First-principles data

[r2SCAN] ZrY2SrN4 (space group #65): mean surface energy of the equilibrium shape = 0.93 J/m², share of the equilibrium shape on its main form of face = 67 %, flatness of the equilibrium shape = 1.02, elongation of the equilibrium shape = 1, sphericity of the equilibrium shape = 0.81, formation energy of a 5 nm particle = -1.618 eV per atom
[r2SCAN] MgVO(AsO4) (space group P212121), at 600 K: frequency below which heat is carried in 100 nm grains (50%) = 77 cm-1, frequency below which heat is carried in 100 nm grains (90%) = 382 cm-1
[r2SCAN+U] VNbO4 (space group #14): quadrupole coupling size (V) = 7.99 MHz, highest NQR line (V) = 1.54 MHz
[HSE06 with spin–orbit coupling] Sr2Sn(Se4)(OH)6·6H2O (space group #2): undoped Seebeck coefficient with scattering by density of states (900 K) = -840 μV/K